CaCd2Sb2 (calcium cadmium antimonide) (P-3m1) by DFT (r2SCAN) → unit-cell volume (Z = 1) 145.0 Å³, volume per atom 29.00 Å³
tetragonal Mn2RhSn (I-4m2) by DFT (r2SCAN) → cell volume (Z = 2) 125.6 Å³
TaSiC2 (P3m1) by DFT (PBEsol) → unit cell volume 146.1 Å³, number of formula units Z 3
Ca4Ti4O11 (calcium titanium oxide) (P1) by r2SCAN+U → conventional cell volume 226.3 Å³, number of formula units Z 1
AuOF (R-3) by DFT (r2SCAN) → unit cell volume (hexagonal axes, Z = 18) 962.8 Å³
Hf3Nb2Ga3 (P63/mcm) by DFT (r2SCAN) → unit-cell volume (16 atoms) 293.8 Å³
Na2LiCo3O6 (sodium lithium cobalt oxide) (C2/m) by PET-OMat-S (machine-learned potential) → volume of the unit cell (Z = 2) 220.9 Å³, volume per atom 9.204 Å³
CdZn5As4 (cadmium zinc arsenide) (P-42m) by DFT (PBEsol) → cell volume V (10 atoms) 208.7 Å³
intermetallic MoPtPdNi (P4mm) by PET-OMat-S (machine-learned potential) → unit cell volume 57.02 Å³, number of atoms in the cell 4
HfTa2N (hafnium tantalum nitride) (P4/nmm) by DFT (r2SCAN) → conventional cell volume (8 atoms) 120.6 Å³, volume per atom 15.08 Å³
LuBi2O4Cl (P4/mmm) by r2SCAN+U → unit cell volume 131.3 Å³, number of atoms in the cell 8
La3Ge5 (P-62c) by DFT (r2SCAN) → volume of the unit cell 397.9 Å³, number of atoms in the cell 16
Pd5AuSb (palladium gold antimonide) (P4/mmm) by WC → unit-cell volume 118.1 Å³, number of atoms in the cell 7
Fe4Co5 (I4/mmm) by r2SCAN+rVV10 → cell volume (Z = 2) 202.0 Å³, volume per atom 11.22 Å³
intermetallic HfNi3 (Pm-3m) by revTPSS → unit cell volume (Z = 1) 49.49 Å³, volume per atom 12.37 Å³
InGa3O6 (indium gallium oxide) (Cm) by B3LYP → cell volume V (20 atoms) 243.8 Å³
intermetallic La2Pd2Ag (Cmmm) by DFT (r2SCAN) → cell volume V (Z = 2) 245.5 Å³
BaOsIrP2 (barium osmium iridium phosphide) (I-4m2) by DFT (r2SCAN) → unit-cell volume (10 atoms) 201.6 Å³
RbICl2 (R-3m) by DFT (r2SCAN) → unit cell volume (hexagonal axes) 405.2 Å³, number of formula units Z 3, volume per atom 33.77 Å³
Sn3CGe2 (P3m1) by PET-OMat-S (machine-learned potential) → cell volume 151.9 Å³, number of atoms in the cell 6
intermetallic Mn3Fe (P6_3/mmc) by DFT (PBEsol) → conventional cell volume (Z = 2) 81.39 Å³
KLaPbF6 (potassium lanthanum lead fluoride) (P3) by hybrid DFT (HSE06) → unit cell volume 142.8 Å³, number of atoms in the cell 9
CoGa2 (Fddd) by DFT (PBEsol) → volume of the unit cell (48 atoms) 658.8 Å³
Tb6MgO6Cl8 (P-3m1) by DFT (r2SCAN) → conventional cell volume (Z = 1) 435.5 Å³